Calculated properties

compound	space group	system	functional	volume per atom [Å³/atom]
C3In3Sc2Ta4	C2/c, No. 15	-	DFT (r2SCAN)	16.3
Ge2LaPdSi	I4mm, No. 107	+1% biaxial strain parallel to (100)	hybrid DFT (HSE06)	19.6
Hg2MgTe3	Imm2, No. 44	P = 4 GPa	OFR2	31.4
SrMgSb	I4/mmm	-	PET-OMat-S (machine-learned potential)	29.9